Simulation summary

* tetragonal AgGa3As2Se2 [P-4m2]: DFT-HSE06 smallest HSE06 direct gap between the first and second conduction bands near the band edge (up to 5 eV) 1.02 eV
* monoclinic HgPt3S4 [P2_1/c], carriers: electrons: DFT-HSE06 smallest HSE06 direct gap between the first and second conduction bands near the band edge (up to 5 eV) 0.04 eV, limited electron density-of-states effective mass (HSE06) 1.43 mₑ